Computed values

## C18H16CoN6O2S2 (P-1)
r²SCAN+rVV10 results
exfoliation energy: 16.2 meV/Å²
energy per atom required to isolate a layer from the bulk: 25 meV atom⁻¹
ionization potential of the 2D sheet: 5.33 eV
1L electron affinity: 3.90 eV

## monoclinic CrNb<sub>2</sub>S<sub>6</sub> (C2/m, #12)
r²SCAN+rVV10 results
exfoliation energy: 20.5 meV/Å²
energy per atom required to isolate a layer from the bulk: 68 meV atom⁻¹
exfoliation energy relative to a lower-energy bulk stacking: 22.3 meV/Å²
monolayer density of states at the Fermi level: 0.30 per eV per atom
monolayer WF: 5.60 eV

## rhombohedral Ba<sub>4</sub>O<sub>3</sub> (R-3m, #166)
r²SCAN+rVV10 results
exfoliation energy: 68.2 meV/Å²

## trigonal Bi<sub>4</sub>As<sub>2</sub>S<sub>3</sub> (P-3m1, #164)
r²SCAN+rVV10 results
exfoliation energy: 18.2 meV/Å²
energy per atom required to isolate a layer from the bulk: 30 meV atom⁻¹
ionization potential of the 2D sheet: 6.03 eV